Simulation summary

Within HSE06, the interface between the Si₀.₇₅Ge₀.₂₅ film and the Si(110) substrate (remark: the alloy is an ordered stand-in) is found to have a VBO (Si₀.₇₅Ge₀.₂₅ relative to Si) of 0.20 eV and a CBO (Si₀.₇₅Ge₀.₂₅ relative to Si) of -0.09 eV.